According to r2SCAN, BiCu15Ge7MgS32Zn8 (P-4) has a cell volume V (64 atoms) of 1219 Å³.